DFT results

At the r2SCAN+rVV10 level, trigonal titanium tin sulfide (TiSnS₂) (P3m1) shows an energy above the convex hull of 53 meV/atom, a cohesive energy of 4.76 eV atom⁻¹, an electronic DOS g(EF) of 0.59 per eV per atom, a bare Sommerfeld coefficient of 5.52 mJ/(mol K²), a mass density of 4.65 g/cm3 and a heat of formation with spin-orbit effects included of -1.119 eV atom⁻¹. At the r2SCAN meta-GGA level, Ba3Sr2In2 (R-3m) shows an energy above the convex hull of 28 meV/atom, a cohesive energy of 2.44 eV atom⁻¹, an electronic DOS g(EF) of 0.80 per eV per atom, a bare Sommerfeld coefficient of 13.23 mJ/(mol K²) and a mass density of 4.49 g/cm3. According to r2SCAN meta-GGA, CuAu3 (Pm-3m) has an energy above the convex hull of 13 meV/atom, a cohesive energy of 3.56 eV atom⁻¹, an electronic DOS g(EF) of 0.27 per eV per atom, a bare Sommerfeld coefficient of 2.56 mJ/(mol K²), a mass density of 16.85 g/cm3 and a heat of formation with spin-orbit effects included of -0.033 eV atom⁻¹. In the lab, CuAu3 (phase not stated) shows a formation enthalpy of -16.1 kJ/mol (298 K). At the r2SCAN meta-GGA level, tetragonal ordered LaRh₂Sn₁.₅Ge₀.₅ (P4̄m2) shows an energy above the convex hull of 42 meV/atom, a cohesive energy of 5.14 eV atom⁻¹, an electronic DOS g(EF) of 0.60 per eV per atom, a bare Sommerfeld coefficient of 7.05 mJ/(mol K²), a mass density of 8.79 g/cm3 and a heat of formation with spin-orbit effects included of -0.811 eV atom⁻¹. According to r2SCAN meta-GGA, Ni14RhCu (Amm2) has an energy above the convex hull of 35 meV/atom, a cohesive energy of 4.62 eV atom⁻¹, an electronic DOS g(EF) of 1.20 per eV per atom, a bare Sommerfeld coefficient of 45.1 mJ/(mol K²) and a mass density of 9.44 g/cm3. According to r2SCAN meta-GGA, hexagonal Pt₂InSn₂ intermetallic (P6₃/mmc) has an energy above the convex hull of 28 meV/atom, a cohesive energy of 4.61 eV atom⁻¹, an electronic DOS g(EF) of 0.34 per eV per atom, a bare Sommerfeld coefficient of 4.00 mJ/(mol K²), a mass density of 11.47 g/cm3 and a heat of formation with spin-orbit effects included of -0.525 eV atom⁻¹. At the r2SCAN meta-GGA level, tetragonal lithium americium selenide (LiAm₅Se₈) (I4̄) shows an energy above the convex hull of 37 meV/atom, a cohesive energy of 4.14 eV atom⁻¹, an electronic DOS g(EF) of 0.99 per eV per atom, a bare Sommerfeld coefficient of 32.5 mJ/(mol K²), a mass density of 9.01 g/cm3 and a heat of formation with spin-orbit effects included of -1.803 eV atom⁻¹. According to r2SCAN meta-GGA, orthorhombic Sc₃Mn intermetallic (Cmcm) has an energy above the convex hull of 30 meV/atom, a cohesive energy of 3.85 eV atom⁻¹, an electronic DOS g(EF) of 1.11 per eV per atom, a bare Sommerfeld coefficient of 10.44 mJ/(mol K²) and a mass density of 3.54 g/cm3. At the r2SCAN meta-GGA level, monoclinic magnesium scandium selenide (Mg₂ScSe₃) (C2/m) shows an energy above the convex hull of 93 meV/atom, a cohesive energy of 4.01 eV atom⁻¹, an electronic DOS g(EF) of 0.16 per eV per atom, a bare Sommerfeld coefficient of 2.22 mJ/(mol K²) and a mass density of 4.38 g/cm3. At the r2SCAN meta-GGA level, orthorhombic calcium silver germanide (Ca₃Ag₄Ge₄) (Immm) shows an energy above the convex hull of 37 meV/atom, a cohesive energy of 3.43 eV atom⁻¹, an electronic DOS g(EF) of 0.44 per eV per atom, a bare Sommerfeld coefficient of 11.4 mJ/(mol K²) and a mass density of 6.07 g/cm3. According to r2SCAN meta-GGA, tetragonal Ti₄WRh₃ intermetallic (P4/mmm) has an energy above the convex hull of 31 meV/atom, a cohesive energy of 6.02 eV atom⁻¹, an electronic DOS g(EF) of 0.81 per eV per atom, a bare Sommerfeld coefficient of 15.28 mJ/(mol K²), a mass density of 9.45 g/cm3 and a heat of formation with spin-orbit effects included of -0.635 eV atom⁻¹. At the r2SCAN meta-GGA level, tetragonal yttrium nickel gold silicide (YNiAuSi₂) (I4̄m2) shows an energy above the convex hull of 49 meV/atom, a cohesive energy of 5.01 eV atom⁻¹, an electronic DOS g(EF) of 0.35 per eV per atom, a bare Sommerfeld coefficient of 4.10 mJ/(mol K²), a mass density of 8.06 g/cm3 and a heat of formation with spin-orbit effects included of -0.723 eV atom⁻¹.